Computed values

formula & symmetry & system & theory & remark & result \\
\hline
orthorhombic MgPd4Cu & Cmmm & - & r2SCAN & - & net spin moment 0.00 Bohr magnetons per atom \\
rhombohedral Ti2Ni2SnSb & R3m & - & r2SCAN & - & EFG V_zz (Sn) 0.62 ×10²¹ V/m²; Sn quadrupolar asymmetry parameter η_Q 0.00; EFG V_zz (Sb) -0.76 ×10²¹ V/m²; Sb quadrupolar asymmetry parameter η_Q 0.00; magnitude of e²qQ/h at the Sb site 9.98 MHz; highest nuclear quadrupole resonance frequency of antimony 2.99 MHz \\
hexagonal La3IrGa3Ge2 & P-62m & - & r2SCAN & - & EFG V_zz (La) -4.61 ×10²¹ V/m²; magnitude of e²qQ/h at the La site 23.0 MHz; highest nuclear quadrupole resonance frequency of lanthanum 4.82 MHz; EFG V_zz (Ga) -10.0 ×10²¹ V/m²; Ga quadrupolar asymmetry parameter η_Q 0.19 \\
monoclinic TmV3O9 & C2/c & - & r²SCAN+U & 4f moments left out & net spin moment 0.00 Bohr magnetons per atom \\
amorphous Si40Hf31Zr29 oxide & - & - & r²SCAN+rVV10 & a learned potential made the glass & volumetric mass density 5.249 g/cm^3; Young's modulus of elasticity 97.626 GPa; cation coordination number (mean) 5.212; mean bond distance 1.955 Å; formation energy -3.368 eV atom⁻¹ \\
rhombohedral Ba4ZrSe6 & R-3c & - & r²SCAN+rVV10 & - & splitting of the top two valence bands 0.00 eV \\
rhombohedral Ag6MoBr12 & R-3 & - & r²SCAN+rVV10 & - & net spin moment 0.00 Bohr magnetons per atom \\
monoclinic CsIn2TiBr6 & Cm & - & r²SCAN+U+rVV10 & - & ΔE_hull 21 meV atom⁻¹; ρ_calc 4.47 g/cm^3 \\
monoclinic NiAuAs4 & P2_1/c & - & r2SCAN & - & average atomic basin volume of nickel from Bader analysis 11.9 Å3; average atomic basin volume of gold from Bader analysis 20.0 Å3; average atomic basin volume of arsenic from Bader analysis 18.9 Å3 \\
tetragonal CuIn4 & I4/mmm & - & r2SCAN & - & Cu 3d PDOS at E_F (states/eV/Cu atom) 0.065; In 5s PDOS at E_F (states/eV/In atom) 0.065; In 5p PDOS at E_F (states/eV/In atom) 0.32 \\
LaNiPdSb2 & P4/nmm & - & r2SCAN & - & N(E_F) including spin-orbit coupling 0.45 per eV per atom \\
Cu6NbWTe8 & P-4m2 & - & r²SCAN+rVV10 & - & cell volume per atom 25.4 A^3/atom \\
orthorhombic zinc monoantimonide & - & on the r2SCAN structure & LC-ωPBE & - & calculated minimum direct band gap 4.85 eV \\
Pd2PtAu & P4/mmm & - & PBEsol+SOC & - & density of states within about 0.2 eV of the Fermi energy 1.361 states/eV per atom \\
tetragonal Cs2BaSrTe2F2 & P4mm & at 4.5 GPa & HSE06 & - & cell volume per atom 29.1 A^3/atom \\
monoclinic Sc6PS2 & C2/m & - & r2SCAN & - & Drude plasma energy ħΩ_p 2.06 eV; square root of the mean-square Fermi velocity 2.41 ×10⁵ m/s; figure of merit ρ_0λ 29.4 ×10⁻¹⁶ Ω m²; min. plasma freq. 1.88 eV; largest intraband plasma frequency 2.27 eV; product of resistivity and electron mean free path along the most favourable axis 24.5 ×10⁻¹⁶ Ω m² \\
VPd2Pt3 & P21/m & - & r2SCAN & - & N(E_F) including spin-orbit coupling 0.90 per eV per atom \\
tetragonal Zn5Cu & P4/mmm & - & MACE-MPA-0 (machine-learned potential) & doubtful: the cell is unstable against strain in DFT & VRH shear modulus G 19.40 GPa; aggregate Young's modulus Y (VRH) 53.48 GPa; C11 101.7 GPa; C12 55.93 GPa; C13 60.38 GPa; C33 103.0 GPa \\
half-Heusler titanium cobalt antimonide & - & - & r2SCAN & - & mean on-site interatomic force constant (IFC) for Ti 169 N/m; mean on-site interatomic force constant (IFC) for Co 194 N/m; mean on-site interatomic force constant (IFC) for Sb 220 N/m \\
monoclinic GaTiSnCl6 & C2 & - & HSE06 & - & largest unsigned sphere-projected magnetic moment among titanium sites 0.82 μ_B \\
CeCo2Cl8 & C2/c & - & r²SCAN+U+rVV10 & - & E_f -1.53 eV atom⁻¹ \\
cubic PuCo3C & Pm-3m & - & LDA & - & density of states within about 0.2 eV of the Fermi energy 2.521 states/eV per atom; spin polarization near the Fermi level 84.84 %; highest spin moment of any atom 4.181 μ_B \\
monoclinic LiNpSn2Br8 & P2/m & - & r²SCAN+U & - & ⟨q_Bader⟩(Li) 0.92 e; ⟨q_Bader⟩(Np) 2.01 e; ⟨q_Bader⟩(Sn) 1.22 e; ⟨q_Bader⟩(Br) -0.67 e \\
monoclinic K3SbI6 & P2_1/c & - & r²SCAN+rVV10 & - & ⟨q_Bader⟩(K) 0.83 e; ⟨q_Bader⟩(Sb) 1.10 e; ⟨q_Bader⟩(I) -0.60 e \\